Computed values

Y2RuRh3Si4 [No. 115] by r2SCAN -> C11 286 GPa, C12 121 GPa, C13 102 GPa, C33 262 GPa, C44 96.3 GPa, C66 134 GPa
TiTaPdPt [P4mm] by r2SCAN -> C11 254 GPa, C12 187 GPa, C13 170 GPa, C33 258 GPa, C44 112 GPa, C66 118 GPa
Hf5Au3 [P4/mmm] by r2SCAN -> C11 214 GPa, C12 86.6 GPa, C13 137 GPa, C33 162 GPa, C44 74.1 GPa, C66 50.4 GPa
Ca5Al6O14 [Cmc21] by r2SCAN -> C11 204 GPa, C12 74.3 GPa, C13 67.9 GPa, C22 209 GPa, C23 58.6 GPa, C33 198 GPa
Ba2AsF7 [No. 15] by r2SCAN -> C11 48.6 GPa, C12 8.9 GPa, C13 -0.7 GPa, C22 37.6 GPa, C23 12.5 GPa, C33 58.7 GPa
BaTiSeS2 [No. 20] by r2SCAN (remark: elastically unstable) -> C11 85.6 GPa, C12 29.3 GPa, C13 15.8 GPa, C22 78.5 GPa, C23 19.9 GPa, C33 106 GPa
SrPS4 [No. 2] by r²SCAN+rVV10 -> C45 -5.9 GPa, C46 -0.8 GPa, C56 -1.9 GPa
Ba2BiO4 [No. 139] by r2SCAN -> C11 179 GPa, C12 42.4 GPa, C13 64.5 GPa, C33 185 GPa, C44 41.8 GPa, C66 37.0 GPa